Simulation summary

| Crystal | Space group | Functional | Electron polaron level depth (E_CBM − ε_pol) [eV] | Self-trapping energy EST for electrons [eV] |
|---|---|---|---|---|
| wolframite indium tantalate | P2/c, #13 | r2SCAN meta-GGA | 0.68 | 0.04 |
| lanarkite-type dilead molybdate | - | r2SCAN meta-GGA | 1.70 | 0.59 |